Li17Mn7O25Se (space group Cm) by r2SCAN+U => ΔE_f -2.07 eV/atom
lead(II) sulfide (space group P4_2/mmc) by PBEsol => ΔE_f -0.13 eV/atom [experimental value: PbS (Fm-3m): formation enthalpy = -100.4 kJ/mol (298 K)]
Sr3Al2Si2 (space group Immm) by r²SCAN => ΔE_f -0.48 eV/atom
CCuSc (space group Pnma) by r²SCAN => ΔE_f -0.19 eV/atom
BaCu2Te4Th (space group C2/m) by PBEsol => ΔE_f -0.91 eV/atom
CoMg2 (space group I4/mcm) by PBE => ΔE_f 0.05 eV/atom
ReS6W2 (space group Cm) by PBE+D3(BJ) => ΔE_f -0.75 eV/atom
Y2MnFeO6 (space group P21/c) by r2SCAN+U => ΔE_f -2.95 eV/atom
Ag2O4SrZr (space group C2/m) by PBE => ΔE_f -2.03 eV/atom
Ca2In2RhRu (space group P2_1/m), no spin by r²SCAN => ΔE_f -0.37 eV/atom
AgGeMg (space group P4/nmm) by PBE => ΔE_f -0.11 eV/atom
Ca2N2Y (space group R3m) by r²SCAN => ΔE_f -1.31 eV/atom
CNaOP (space group R3m) by SCAN => ΔE_f -0.59 eV/atom
SrCaW2O8 (space group I-4) by PBEsol => ΔE_f -2.70 eV/atom
sodium hexachlorotitanate (space group P-31c) by r2SCAN+U => ΔE_f -1.88 eV/atom
KN2NaO6 (space group R-3) by r²SCAN => ΔE_f -1.02 eV/atom
Mo2TaW (space group Fm-3m) by PBEsol => ΔE_f -0.14 eV/atom
I2Rb3 (space group I4/m) by r2SCAN+rVV10 => ΔE_f -1.23 eV/atom
AgMn3O6 (space group C2/m) by r2SCAN+U => ΔE_f -1.65 eV/atom
ordered Ga0.8Al0.2N (space group Imm2) by HSE06 => ΔE_f -0.74 eV/atom
scandia (space group Immm) by PBE => ΔE_f -3.48 eV/atom [experimental value: Sc2O3 (Ia-3): formation enthalpy = -1908.7 kJ/mol (298 K)]
Li3MgTe3Tl (space group Pmm2), no spin by r2SCAN+rVV10 => ΔE_f -0.93 eV/atom
BaP2Se4Si3 (space group C2) by r2SCAN+rVV10 => ΔE_f -0.79 eV/atom
Lu2O4Ra (space group Fd-3m) by HSE06 => ΔE_f -3.26 eV/atom
HfTa2V6 (space group Imma) by PBE => ΔE_f -0.06 eV/atom
tetragonal rhenium dioxide by r²SCAN => ΔE_f -1.50 eV/atom [experimental value: ReO2 (phase not stated): formation enthalpy = -432.9 kJ/mol (298 K)]
Ca2YAcNi8 (space group R3m) by r²SCAN => ΔE_f -0.18 eV/atom
BCsHfO4 (space group P-62m) by r²SCAN => ΔE_f -2.98 eV/atom
ordered Cd0.5Zn0.5Cl2 (space group Pc) by r2SCAN+rVV10 => ΔE_f -1.41 eV/atom
mercury(I) sulfate (space group C2) by r2SCAN+rVV10 => ΔE_f -1.04 eV/atom [experimental value: Hg2SO4 (monoclinic, P2/c): formation enthalpy = -743.1 kJ/mol (298 K)]
barium fluoride (space group P2_1/m) by PBE => ΔE_f -3.82 eV/atom [experimental value: BaF2 (fluorite type, Fm-3m): formation enthalpy = -287 kcal/mol (298 K)]
CTiW (space group P3m1) by PBE => ΔE_f -0.50 eV/atom